Simulation summary

We ran r²SCAN, of the electrons alone, at long wavelengths on Ba3Ga2N4 (No. 52) and found that its refractive index n is 2.523 and its refractive index anisotropy (Δn) is 0.114.